Formula, Symmetry, System, Theory, Result
GaBP2, P-4m2, -, DFT (LDA), elastic constant C44 100.2 GPa; Poisson's ratio (Hill average) 0.226; Vickers hardness (empirical estimate) 12.54 GPa; longitudinal speed of sound in a polycrystal 7.808 km/s; transverse speed of sound in a polycrystal 4.645 km/s; elastic Debye temperature 615.8 K
ordered Ba2NI0.5Br0.5, R-3m, -, hybrid DFT (HSE06), calculated band gap 1.9 eV
MgSO4, Cmcm, -1% biaxial strain in the (001) plane, DFT (r2SCAN), mean electron mass 0.49 m_e
Cu4Zn3Ga, Im-3m, -, DFT (r2SCAN), share of sunlight that a flat surface absorbs 23 %; plasmonic quality −ε1/ε2 at 800 nm 5.96; reflectance at 800 nm 93 %; transmittance of daylight through a film 10 nm thick 28 %; contrast of the reflectance between polarisations at 800 nm 0 points; ratio of the second-greatest to the greatest of the three principal plasma energies 1
LiBF4, I4_1/amd, -, "r2SCAN, of the electrons alone", refractive index 1.373; birefringence 0.010
PoTe2O6, P2_1/c, -, G0W0 with spin-orbit coupling, calculated band gap 2.6 eV
AgNCO, R3m, -, PET-MAD-S 1.6 (machine-learned potential), volume 15 Å³/atom
CSi3, P3m1, -, DFT (r2SCAN), density of states within about 0.2 eV of the Fermi level 0.242 states/eV per atom